Na4MgSi2Se6 in C2 by DFT-r2SCAN -> vibrational entropy (50 K) 55 J/(mol K), vibrational entropy (100 K) 166 J/(mol K), vibrational entropy (200 K) 337 J/(mol K), vibrational entropy (298 K) 452 J/(mol K), vibrational entropy (600 K) 671 J/(mol K), vibrational entropy (1000 K) 833 J/(mol K)
MgFe2PdO6 in R3 by r2SCAN+U -> vibrational entropy (50 K) 5 J/(mol K), vibrational entropy (100 K) 27 J/(mol K), vibrational entropy (200 K) 95 J/(mol K), vibrational entropy (298 K) 161 J/(mol K), vibrational entropy (600 K) 310 J/(mol K), vibrational entropy (1000 K) 431 J/(mol K)
Sr3BiAlO6 in P21/c by DFT-r2SCAN -> vibrational entropy (50 K) 21 J/(mol K), vibrational entropy (100 K) 74 J/(mol K), vibrational entropy (200 K) 177 J/(mol K), vibrational entropy (298 K) 261 J/(mol K), vibrational entropy (600 K) 432 J/(mol K), vibrational entropy (1000 K) 568 J/(mol K)
SrV2O(PO4)2 in Pnma by r2SCAN+U -> vibrational entropy (50 K) 17 J/(mol K), vibrational entropy (100 K) 60 J/(mol K), vibrational entropy (200 K) 155 J/(mol K), vibrational entropy (298 K) 239 J/(mol K), vibrational entropy (600 K) 430 J/(mol K), vibrational entropy (1000 K) 594 J/(mol K)
Ti6C3N2 in C2/m by DFT-r2SCAN -> vibrational entropy (50 K) 2 J/(mol K), vibrational entropy (100 K) 19 J/(mol K), vibrational entropy (200 K) 81 J/(mol K), vibrational entropy (298 K) 148 J/(mol K), vibrational entropy (600 K) 306 J/(mol K), vibrational entropy (1000 K) 438 J/(mol K)
BaMg2O3 in Immm by DFT-r2SCAN -> vibrational entropy (50 K) 8.4 J/(mol K), vibrational entropy (100 K) 29.4 J/(mol K), vibrational entropy (200 K) 78.6 J/(mol K), vibrational entropy (298 K) 121.8 J/(mol K), vibrational entropy (600 K) 214.2 J/(mol K), vibrational entropy (1000 K) 288.0 J/(mol K)
Mg3VO4 in Cmmm by r2SCAN+U -> vibrational entropy (50 K) 1.6 J/(mol K), vibrational entropy (100 K) 12.8 J/(mol K), vibrational entropy (200 K) 62.4 J/(mol K), vibrational entropy (298 K) 114.4 J/(mol K), vibrational entropy (600 K) 233.6 J/(mol K), vibrational entropy (1000 K) 330.4 J/(mol K)
Ba(IO3)2 in C2/c by DFT-r2SCAN -> vibrational entropy (50 K) 32.4 J/(mol K), vibrational entropy (100 K) 87.3 J/(mol K), vibrational entropy (200 K) 176.4 J/(mol K), vibrational entropy (298 K) 242.1 J/(mol K), vibrational entropy (600 K) 378.0 J/(mol K), vibrational entropy (1000 K) 486.9 J/(mol K) [measured: standard entropy = 249.4 J/(mol K) (298.15 K)]
K3Mo2O7Br in P63/mmc by DFT-r2SCAN -> vibrational entropy (50 K) 69 J/(mol K), vibrational entropy (100 K) 168 J/(mol K), vibrational entropy (200 K) 312 J/(mol K), vibrational entropy (298 K) 411 J/(mol K), vibrational entropy (600 K) 610 J/(mol K), vibrational entropy (1000 K) 767 J/(mol K)
Na2BeB2O5 in C2/c by DFT-r2SCAN -> vibrational entropy (50 K) 8 J/(mol K), vibrational entropy (100 K) 36 J/(mol K), vibrational entropy (200 K) 97 J/(mol K), vibrational entropy (298 K) 150 J/(mol K), vibrational entropy (600 K) 277 J/(mol K), vibrational entropy (1000 K) 390 J/(mol K)
Au2Ga2Se3S in C2 by DFT-r2SCAN -> vibrational entropy (50 K) 66.4 J/(mol K), vibrational entropy (100 K) 141.6 J/(mol K), vibrational entropy (200 K) 251.2 J/(mol K), vibrational entropy (298 K) 324.0 J/(mol K), vibrational entropy (600 K) 459.2 J/(mol K), vibrational entropy (1000 K) 560.0 J/(mol K)
ordered W0.75Mo0.25Te1.5Se0.5 in P-6m2 by r2SCAN+rVV10 -> vibrational entropy (50 K) 12.0 J/(mol K), vibrational entropy (100 K) 37.2 J/(mol K), vibrational entropy (200 K) 78.0 J/(mol K), vibrational entropy (298 K) 105.6 J/(mol K), vibrational entropy (600 K) 156.3 J/(mol K), vibrational entropy (1000 K) 194.1 J/(mol K)
Cr2ZrO8 in Pmn21 by DFT-r2SCAN -> vibrational entropy (50 K) 32 J/(mol K), vibrational entropy (100 K) 82 J/(mol K), vibrational entropy (200 K) 173 J/(mol K), vibrational entropy (298 K) 244 J/(mol K), vibrational entropy (600 K) 400 J/(mol K), vibrational entropy (1000 K) 530 J/(mol K)
Ba2SnOF6 in Cc by DFT-r2SCAN -> vibrational entropy (50 K) 30 J/(mol K), vibrational entropy (100 K) 94 J/(mol K), vibrational entropy (200 K) 206 J/(mol K), vibrational entropy (298 K) 289 J/(mol K), vibrational entropy (600 K) 450 J/(mol K), vibrational entropy (1000 K) 574 J/(mol K)
CsNdHgSe3 in Cmcm by r2SCAN+rVV10 -> vibrational entropy (50 K) 60.0 J/(mol K), vibrational entropy (100 K) 131.4 J/(mol K), vibrational entropy (200 K) 223.8 J/(mol K), vibrational entropy (298 K) 281.4 J/(mol K), vibrational entropy (600 K) 385.2 J/(mol K), vibrational entropy (1000 K) 460.8 J/(mol K)
KV(HPO3)2 in Cmc21 by r2SCAN+U -> vibrational entropy (50 K) 18 J/(mol K), vibrational entropy (100 K) 59 J/(mol K), vibrational entropy (200 K) 139 J/(mol K), vibrational entropy (298 K) 204 J/(mol K), vibrational entropy (600 K) 353 J/(mol K), vibrational entropy (1000 K) 485 J/(mol K)
BaAuF6 in P-1 by DFT-r2SCAN -> vibrational entropy (50 K) 27.2 J/(mol K), vibrational entropy (100 K) 78.4 J/(mol K), vibrational entropy (200 K) 165.6 J/(mol K), vibrational entropy (298 K) 231.2 J/(mol K), vibrational entropy (600 K) 360.0 J/(mol K), vibrational entropy (1000 K) 459.2 J/(mol K)
La4FeOS6 in Cm by DFT-r2SCAN -> vibrational entropy (50 K) 49 J/(mol K), vibrational entropy (100 K) 138 J/(mol K), vibrational entropy (200 K) 289 J/(mol K), vibrational entropy (298 K) 395 J/(mol K), vibrational entropy (600 K) 595 J/(mol K), vibrational entropy (1000 K) 746 J/(mol K)
BaZnOS in Cmcm by DFT-r2SCAN -> vibrational entropy (50 K) 12.8 J/(mol K), vibrational entropy (100 K) 41.6 J/(mol K), vibrational entropy (200 K) 90.4 J/(mol K), vibrational entropy (298 K) 124.8 J/(mol K), vibrational entropy (600 K) 190.4 J/(mol K), vibrational entropy (1000 K) 240.8 J/(mol K)
ordered Cd0.25Zn0.75S in P-43m by DFT-r2SCAN -> vibrational entropy (50 K) 7.4 J/(mol K), vibrational entropy (100 K) 21.0 J/(mol K), vibrational entropy (200 K) 44.8 J/(mol K), vibrational entropy (298 K) 62.2 J/(mol K), vibrational entropy (600 K) 95.2 J/(mol K), vibrational entropy (1000 K) 120.4 J/(mol K)
LiNO3 in R-3c by DFT-r2SCAN -> vibrational entropy (50 K) 3.5 J/(mol K), vibrational entropy (100 K) 19.0 J/(mol K), vibrational entropy (200 K) 53.5 J/(mol K), vibrational entropy (298 K) 82.0 J/(mol K), vibrational entropy (600 K) 145.5 J/(mol K), vibrational entropy (1000 K) 202.0 J/(mol K) [measured: standard entropy = 90 J/(mol K) (298 K)]
Ba3Zn3(TeO6)(PO4)2 in P321 by DFT-r2SCAN -> vibrational entropy (50 K) 53 J/(mol K), vibrational entropy (100 K) 161 J/(mol K), vibrational entropy (200 K) 354 J/(mol K), vibrational entropy (298 K) 508 J/(mol K), vibrational entropy (600 K) 840 J/(mol K), vibrational entropy (1000 K) 1113 J/(mol K)
SrAlSiN3 in P21 by DFT-r2SCAN -> vibrational entropy (50 K) 4.2 J/(mol K), vibrational entropy (100 K) 18.6 J/(mol K), vibrational entropy (200 K) 54.6 J/(mol K), vibrational entropy (298 K) 88.2 J/(mol K), vibrational entropy (600 K) 169.8 J/(mol K), vibrational entropy (1000 K) 240.0 J/(mol K)
AgVO3 in P21/m by DFT-r2SCAN -> vibrational entropy (50 K) 17.0 J/(mol K), vibrational entropy (100 K) 44.0 J/(mol K), vibrational entropy (200 K) 89.5 J/(mol K), vibrational entropy (298 K) 125.0 J/(mol K), vibrational entropy (600 K) 199.5 J/(mol K), vibrational entropy (1000 K) 260.0 J/(mol K)
Ba2Fe2OS2F2 in I4/mmm by DFT-r2SCAN -> vibrational entropy (50 K) 26.1 J/(mol K), vibrational entropy (100 K) 88.2 J/(mol K), vibrational entropy (200 K) 198.9 J/(mol K), vibrational entropy (298 K) 278.1 J/(mol K), vibrational entropy (600 K) 428.4 J/(mol K), vibrational entropy (1000 K) 540.9 J/(mol K)
CaPbMnCl6 in P-31c by r2SCAN+U+rVV10 -> vibrational entropy (50 K) 57.6 J/(mol K), vibrational entropy (100 K) 142.2 J/(mol K), vibrational entropy (200 K) 269.1 J/(mol K), vibrational entropy (298 K) 352.8 J/(mol K), vibrational entropy (600 K) 505.8 J/(mol K), vibrational entropy (1000 K) 619.2 J/(mol K)
Ba3SrIr2O9 in C2/c by DFT-r2SCAN -> vibrational entropy (50 K) 56 J/(mol K), vibrational entropy (100 K) 144 J/(mol K), vibrational entropy (200 K) 296 J/(mol K), vibrational entropy (298 K) 411 J/(mol K), vibrational entropy (600 K) 646 J/(mol K), vibrational entropy (1000 K) 831 J/(mol K)
La(CN2)Br in P21/m by DFT-r2SCAN -> vibrational entropy (50 K) 12.0 J/(mol K), vibrational entropy (100 K) 40.0 J/(mol K), vibrational entropy (200 K) 88.0 J/(mol K), vibrational entropy (298 K) 123.0 J/(mol K), vibrational entropy (600 K) 194.0 J/(mol K), vibrational entropy (1000 K) 252.0 J/(mol K)
YMoN3 in Pmc21 by DFT-r2SCAN -> vibrational entropy (50 K) 5.5 J/(mol K), vibrational entropy (100 K) 23.0 J/(mol K), vibrational entropy (200 K) 62.0 J/(mol K), vibrational entropy (298 K) 95.0 J/(mol K), vibrational entropy (600 K) 168.0 J/(mol K), vibrational entropy (1000 K) 228.0 J/(mol K)
GeRuTe in P21/c by DFT-r2SCAN -> vibrational entropy (50 K) 6.6 J/(mol K), vibrational entropy (100 K) 27.9 J/(mol K), vibrational entropy (200 K) 67.2 J/(mol K), vibrational entropy (298 K) 94.2 J/(mol K), vibrational entropy (600 K) 144.9 J/(mol K), vibrational entropy (1000 K) 182.7 J/(mol K)
SnS2 in Fd-3m by DFT-r2SCAN -> vibrational entropy (50 K) 8.7 J/(mol K), vibrational entropy (100 K) 26.7 J/(mol K), vibrational entropy (200 K) 61.8 J/(mol K), vibrational entropy (298 K) 87.6 J/(mol K), vibrational entropy (600 K) 137.1 J/(mol K), vibrational entropy (1000 K) 174.9 J/(mol K) [measured: SnS2 (hexagonal, P-3m1): standard entropy = 87.4 J/(mol K) (298 K)]
CaSiF6 in R-3 by DFT-r2SCAN -> vibrational entropy (50 K) 18.4 J/(mol K), vibrational entropy (100 K) 51.2 J/(mol K), vibrational entropy (200 K) 114.4 J/(mol K), vibrational entropy (298 K) 168.8 J/(mol K), vibrational entropy (600 K) 288.0 J/(mol K), vibrational entropy (1000 K) 384.8 J/(mol K)